KIrS2 in R-3m by r²SCAN => volume of the unit cell (hexagonal axes, Z = 3) 286.1 Å³